Calculated properties

formula & symmetry & case & method & result \\
\hline
Y8CoIn3 & P63mc & - & DFT (r2SCAN) & E$_{hull}$ 0.0 meV atom⁻¹; cohesion energy 4.17 eV per atom; N(E$_F$) 0.11 per eV per atom; Sommerfeld constant without mass enhancement 3.1 mJ/(mol K²); density ρ 5.60 g/cc \\
alpha-WP$_2$ & - & - & DFT (r2SCAN) & lowest zone-centre optic mode frequency (negative when imaginary) 142.1 1/cm; mean linear thermal expansivity at 300 K 6.245 ×10⁻⁶ K⁻¹; average Grüneisen parameter at 300 K 1.514; constant-pressure heat capacity (Cp) at 300 K 65.25 J/(mol K); entropy at 298.15 K 67.89 J/(mol K) \\
La$_3$Hg$_2$ & I4/mmm & - & DFT (r2SCAN) & E$_{hull}$ 18 meV atom⁻¹; cohesion energy 3.02 eV per atom; N(E$_F$) 0.88 per eV per atom; Sommerfeld constant without mass enhancement 10.35 mJ/(mol K²); density ρ 8.64 g/cc; ΔE$_f$ with SOC -0.523 eV per atom \\
AlZr3N2 & P63/mmc & - & DFT (r2SCAN) & vibrational contribution to the entropy at 50 K 5.4 J/(mol K); vibrational contribution to the entropy at 100 K 30.0 J/(mol K); vibrational contribution to the entropy at 200 K 85.8 J/(mol K); vibrational contribution to the entropy at 298 K 131.4 J/(mol K); vibrational contribution to the entropy at 600 K 225.6 J/(mol K); vibrational contribution to the entropy at 1000 K 300.0 J/(mol K) \\
Y$_2$Pd$_3$Ga$_5$ & Cmc2$_1$ & - & DFT (r2SCAN) & E$_{hull}$ 33 meV atom⁻¹; cohesion energy 4.26 eV per atom; N(E$_F$) 0.38 per eV per atom; Sommerfeld constant without mass enhancement 9.1 mJ/(mol K²); density ρ 7.83 g/cc \\
Ag$_2$ZnAl & Cm & - & DFT (r2SCAN) & E$_{hull}$ 11 meV atom⁻¹; cohesion energy 2.74 eV per atom; N(E$_F$) 0.22 per eV per atom; Sommerfeld constant without mass enhancement 2.08 mJ/(mol K²); density ρ 8.04 g/cc \\
CoGaGe & P4/nmm & - & PBEsol+DMFT & electronic heat capacity coefficient 5.628 mJ/(mol K²) \\
half-Heusler LuNiSb & F-43m & at 4 GPa & PET-OMAD-S (machine-learned potential) & lowest zone-centre optic mode frequency (negative when imaginary) 166.4 1/cm; mean linear thermal expansivity at 300 K 9.460 ×10⁻⁶ K⁻¹; average Grüneisen parameter at 300 K 1.532; constant-pressure heat capacity (Cp) at 300 K 72.42 J/(mol K); entropy at 298.15 K 107.55 J/(mol K) \\